Simulation summary

Compound  Space group  System  Method  Remark  Result
KTlSe  P2₁/m  -  r2SCAN+rVV10  -  energy above the hull (EAH) 0.0 meV/atom; E_coh per atom 2.87 eV/atom; calculated density 5.31 g/cm³; E_form (SOC) -0.853 eV/atom
Ag₂HgSiTe₂Se₂  C2  hole carriers  HSE06+SOC  -  thermopower at 300 K for a doping level of 1e+18 cm⁻³ 408 μV/K; thermopower at 300 K for a doping level of 1e+19 cm⁻³ 222 μV/K; thermopower at 300 K for a doping level of 1e+20 cm⁻³ 114 μV/K; thermopower at 300 K for a doping level of 1e+21 cm⁻³ 65 μV/K
Mg₃S₂Se  Cm  -  DFT (LDA)  -  formation energy -1.4 eV/atom
ScInSeTe₂  R-3m  ordering with R-3m symmetry, 0% of pairs unlike  MACE-MPA-0 (machine-learned potential)  doubtful: it includes the strain energy of another functional's geometry  formation energy -0.8 eV/atom
Ta2Fe3Si  P63/mmc  -  DFT (r2SCAN)  -  C11 414 GPa; C12 120 GPa; C13 89.9 GPa; C33 379 GPa; C44 98.1 GPa
Ti₃IrN  Imma  -  DFT (r2SCAN)  -  nearest-neighbour Ti–N distance 2.08 Å; nearest-neighbour Ti–Ir distance 2.48 Å
Rh₇Ir₃  C2/m  -  DFT (r2SCAN)  -  modulus of rigidity (G) 185 GPa; Young's modulus (Y) 464 GPa; ν 0.25; calculated density 15.5 g/cm³; bulk modulus 312 GPa; elastic anisotropy index Aᵁ 0.24
Mg on AlGaAs2(001)  -  -  r2SCAN with HSE06 band edges  this method failed a lab check: a barrier's change between two contacts on one III–V crystal; this method failed a lab check: a barrier's change between two nitrides or other such compounds on Si or Ge  hole barrier height 0.836 eV
BaBi₂Sb  C2/m  -  r2SCAN+rVV10  -  electronic DOS at the Fermi energy 0.37 per eV per atom
cristobalite-like GeSe₂  I-42d  -  r2SCAN+rVV10  -  nearest-neighbour Ge–Se distance 2.37 Å
BaCu2SiSe3S  P1  -  r2SCAN+rVV10  -  C45 -0.5 GPa; C46 -0.8 GPa; C56 7.9 GPa
AgCrHfSe4  Imma  -  hybrid DFT (HSE06)  -  computed direct gap Eg^dir 1.18 eV; computed Eg (with SOC) 1.07 eV
GaZr3N2  P63/mmc  -  DFT (r2SCAN)  -  bulk elastic modulus 181 GPa
CsMgP  P4/nmm  -  r2SCAN+rVV10 shifted to the HSE06 gap  -  RI at 589 nm (polarization ⊥ c) 2.76; real part of the refractive index for E ∥ c at 589 nm 2.67
BaCuCrSe₃  P2₁/m  600 K  DFT (r2SCAN)  -  lattice contribution to the thermal conductivity along a within one grain of size 100 nm 0.62 W m-1 K-1; phonon thermal conductivity in the b direction inside one 100 nm grain 1.3 W m-1 K-1; lattice thermal conductivity along the c axis within a single 100 nm grain 0.73 W m-1 K-1
Gd₂NiZn₃  Pmm2  -  MACE-MPA-0 (machine-learned potential)  -  formation energy -0.4 eV/atom
TaNb₃W₂Mo₆  Immm  -  DFT (r2SCAN)  -  width of the energy range where the principal components of Re ε differ in sign 0.00 eV; ⟨ε2^inter⟩ (800–2500 nm) 39
CsLuS₂  P6₃/mmc  -  r2SCAN+rVV10  -  effective hole mass parallel to the ab plane 0.75 m₀; m*h,∥c 11 m₀
ordered CdSe₀.₈₇₅Te₀.₁₂₅  Pm  neutral Se vacancy (site 2 of 5), simulation box of 32 atoms  hybrid DFT (HSE06)  -  mean radial displacement of the defect's first coordination shell (positive outward) -0.270 Å; maximum host-atom displacement Δr_max 0.748 Å
Sr₂NH  R-3m  -  DFT (r2SCAN)  -  pressure derivative of the band gap -12.9 meV/GPa; computed dE_g/d ln V 0.54 eV; computed derivative of the smallest direct gap with respect to ln V 0.22 eV; bulk modulus 42.0 GPa
CsClF  I4/mmm  (1 1 0) surface plane, film 6.0 angstroms in thickness  HISS  -  surface EA 1.8 eV
B₂PAs  P-4m2  +1.5% equibiaxial strain in (100)  TASK  -  computed direct band gap 1.484 eV
Rb₃BiF₆  R3  -  SCAN+rVV10  -  volume 21 Å³/atom
hydrogen on an interstitial interface site of an Er₃Si₅(0001) film on Si(111)  -  1.3×10¹⁴ cm⁻²  hybrid DFT (HSE06)  an idealized interface; the same calculation in r2SCAN failed its lab check  electron SBH 0.18 eV; SBH for holes 0.97 eV